DFT results

BiRhS (space group P213), Bi vacancy / r2SCAN with HSE06 band edges (remark: further charges may be stable) / number of singly occupied orbitals in the +2 charge state 1 / number of singly occupied orbitals in the +1 charge state 0.00 / number of singly occupied orbitals in the 0 charge state 1
HfZr5Ti2 (space group No. 71) / r²SCAN / reflectance at 450 nm 57 % / reflectance at 550 nm 58 % / reflectance at 633 nm 60 % / reflectance at 650 nm 61 %
Y3Ag2Au (space group No. 164) / r²SCAN / N(EF) with SOC 0.59 per eV per atom
ScNi2B2 (space group C2/c) / r²SCAN / color coordinate L* 75 / redness (a*) 1 / b* coordinate in CIELAB colour space 5 / chroma C* 5
Hf4TaN5 (space group No. 139), neutral nitrogen vacancy, N-rich conditions / r²SCAN / defect formation energy 0.83 eV
Heusler Au2MnIn / r²SCAN / magnitude of the spin contribution to the manganese magnetic moment in the presence of SOC 4.26 μ_B / net spin magnetisation including spin-orbit coupling 4.27 μB per formula unit
Ca2RhAu (space group No. 123) / r²SCAN / K0 64 GPa
palmierite-type Ba3V2O8 / PBEsol / median energy of optical excitations 7.429 eV
Pm-3m ScAl3(111) on R-3 CaPdF6(01-12) / r2SCAN+rVV10 (remark: this method failed a lab check: work of separation) / work of separation per unit area 5.89 J/m2
Hf3MnAl3Ge2 (space group No. 189) / r²SCAN / d(log moment)/d(log volume) 11.6 / B 130 GPa
TbNiGa(001) slab (space group No. 62), outermost layer Ga, subsurface Ni / r²SCAN / workfunction 4.04 eV
MoNiP2 (space group No. 62) / r²SCAN / 4d orbital population per Mo atom (occupied states) 5.5 / occupied Mo 4d band center relative to the Fermi level -3.77 eV / 3d orbital population per Ni atom (occupied states) 8.8 / occupied Ni 3d band center relative to the Fermi level -3.06 eV / 3p orbital population per P atom (occupied states) 3.5 / occupied P 3p band center relative to the Fermi level -5.24 eV
K4PtO4 (space group No. 12) / r²SCAN / net magnetization 0.00 μ_B/atom
BaLaIr4Ge4 (space group No. 123) / r²SCAN / color coordinate L* 70 / redness (a*) 3 / b* coordinate in CIELAB colour space -3 / chroma C* 4
amorphous Sn0.6In0.26Ga0.14O1.8 / r2SCAN+rVV10 (remark: a learned potential made the glass; this method failed its lab check; its conductivities tend to be low) / Allen–Feldman κ at 100 K 0.445 W m-1 K-1 / Allen–Feldman κ at 150 K 0.592 W m-1 K-1 / Allen–Feldman κ at 200 K 0.695 W m-1 K-1 / Allen–Feldman κ at 250 K 0.768 W m-1 K-1 / Allen–Feldman κ at 400 K 0.883 W m-1 K-1 / Allen–Feldman κ at 500 K 0.918 W m-1 K-1
K5Y2Si4O13F (space group No. 11), fluorine vacancy / r2SCAN with HSE06 band edges (remark: further charges may be stable) / number of singly occupied orbitals in the +1 charge state 0.00 / number of singly occupied orbitals in the 0 charge state 1 / number of singly occupied orbitals in the -1 charge state 0.00